First-principles data

Cu3 Mg1 S8 in R-3, No. 148
functional: DFT (r2SCAN)
ρ: 3.88 g/cm³
signed distance to the hull of all other phases (positive above): 38 meV atom⁻¹
crystal binding energy relative to isolated atoms: 3.46 eV atom⁻¹
electronic DOS g(E_F): 0.43 per eV per atom

B2 Ca1 Rh2 in Fddd, No. 70
functional: HSE06 with spin–orbit coupling
Seebeck tensor component S_cc at 300 K without doping: 27 μV K⁻¹
Seebeck tensor component S_cc at 600 K without doping: 48 μV K⁻¹
Seebeck tensor component S_cc at 900 K without doping: 62 μV K⁻¹

O3 Sn1 Sr1 in Cmcm, No. 63, interstitial oxygen (O_i)
functional: hybrid DFT (HSE06)
remark: further charges may be stable
ε(0/+) − E_v: 1.02 eV
donor ionization energy (0/+): 3.11 eV
ε(2-/0) − E_v: 3.82 eV
E_c − ε(2-/0): 0.31 eV

TiNb6Pb in Amm2
functional: DFT (r2SCAN)
density of electronic states g(E) within roughly 0.2 eV on either side of the Fermi level: 0.992 states/eV per atom

Ga1 P1, pair made of nitrogen replacing phosphorus and a missing phosphorus atom (N_P–V_P)
functional: hybrid DFT (HSE06)
remark: N_P–v_P can rearrange into a lower defect; v_P can rearrange into a lower defect
complex binding energy for Fermi energy at the valence band edge (> 0 is attractive): 0.17 eV
complex binding energy for Fermi energy at mid-gap (> 0 is attractive): 0.14 eV
complex binding energy for neutral pair from neutral constituents (> 0 is attractive): 0.24 eV

CdNbPt2 in P4/mmm
functional: vdW-DF-C09
formation energy per atom: -0.56 eV atom⁻¹

Mg8LaZn4 in I4/mmm, neutral H interstitial, 52-atom cell, from the pure elements
functional: hybrid DFT (HSE06)
remark: doubtful: it includes the strain energy of another functional's geometry
formation enthalpy: -0.22 eV

Dy1 K3 O8 V2 in P-3m1, No. 164
functional: hybrid DFT (HSE06)
remark: 4f levels left out
calculated E_g: 4.98 eV

Ge1 Ni9 in Amm2, No. 38, double counting: fixed, bands: pbesol, kelvin: 600
functional: PBEsol+DMFT at 600 K with a fixed double counting
proportion of states on the magnetic ions at the poorer edge of the DMFT band gap, defined as 0 if the gap is absent or set by a broad band: 0.00 %

BaSbO3 in C2/m
functional: DFT (r2SCAN)
ΔE(VB1–VB2): 2.15 eV

C1 Cr1 Ge1 Ti1 in P-3m1, No. 164
functional: DFT (r2SCAN)
electric field gradient (EFG) V_zz at titanium nuclei: 0.64 ×10²¹ V/m²
electric field gradient asymmetry η at the titanium nucleus: 0.00
magnitude of e²qQ/h at the Ti site: 3.82 MHz
Ti NQR frequency ν_NQR (highest line): 0.819 MHz
electric field gradient (EFG) V_zz at chromium nuclei: -0.02 ×10²¹ V/m²
electric field gradient (EFG) V_zz at germanium nuclei: -19.8 ×10²¹ V/m²

SrIr2Al9 in P6/mmm
functional: DFT (r2SCAN)
shear modulus μ: 57.6 GPa
E-modulus: 143 GPa
Poisson coefficient: 0.24
ρ: 5.18 g/cm³
bulk modulus −V(∂P/∂V): 92.7 GPa
universal elastic anisotropy index: 0.14

BaPtN in P42/mmc, neutral Pt vacancy, 24-atom cell
functional: AM05
density of electronic states g(E) within roughly 0.4 eV on either side of the Fermi level: 0.450 states/eV per atom

(11-20) Pb1 Se2 Sn1 surface in R-3m, No. 166, 8.5 Å slab
functional: DFT (LDA)
surface electron affinity χ: 3.94 eV

Ga1 Pd5 Se1 in P4/mmm, No. 123
functional: DFT (PBEsol)
cell volume per atom: 15.4 A^3/atom

CsOH·3H2O in P21/c, No. 14
functional: r2SCAN+rVV10
energy above the hull (EAH): 0.0 meV atom⁻¹
crystal binding energy relative to isolated atoms: 3.60 eV atom⁻¹
ρ: 2.78 g/cm³

wurtzite AlN in P63mc, Be on Al's site
functional: hybrid DFT (HSE06)
remark: further charges may be stable
ZPL of the conduction-band-to-defect transition (initial charge state 0): 4.58 eV
reorganisation energy λ for electron capture by a centre of charge 0: 1.20 eV
mean energy of the phonons coupled to electron capture by a center of charge 0: 62 meV
lower bound on the Huang–Rhys factor S for electron capture in charge state 0: 19.2
classical energy barrier to non-radiative electron capture by the defect in charge state 0: 2.38 eV
luminescence peak if a centre of charge 0 captures an electron radiatively: 3.38 eV

Cu1 F2 Sr2 Te2 in P-4m2, No. 115
functional: DFT (r2SCAN)
width of the energy range where the principal components of Re ε differ in sign: 0.98 eV
mean imaginary dielectric constant ε₂ due to interband transitions at wavelengths of 800 to 2500 nm: 3.2

C7H9NO2S in P1, No. 1
functional: r2SCAN+rVV10
effective mass of electrons: 2.70 mₑ

In2NP in Pmm2, neutral In vacancy (next to 4 P), 24-atom cell, from the pure elements
functional: r2SCAN+D4
remark: doubtful: it includes the strain energy of another functional's geometry
formation enthalpy: 2.61 eV

melt-quenched amorphous Te59Ge41
functional: r2SCAN with HSE06's shift
remark: a learned potential made the glass
refractive index n at λ = 1550 nm: 4.578

Al1 N3 Sc4 in P63/mmc, No. 194
functional: DFT (r2SCAN)
ρ: 3.76 g/cm³
signed distance to the hull of all other phases (positive above): 38 meV atom⁻¹
crystal binding energy relative to isolated atoms: 5.99 eV atom⁻¹
electronic DOS g(E_F): 0.25 per eV per atom

Cl4 In3 O4 V1 in Fmm2, No. 42
functional: rev-vdW-DF2+U
remark: doubtful
direction-averaged hole mass m_h (harmonic mean): 3.159 mₑ

Cr1 O6 Sn1 Sr2 in C2/m, No. 12
functional: r2SCAN+U
remark: without LO-TO splitting
highest-frequency Γ mode without LO–TO splitting: 791 cm⁻¹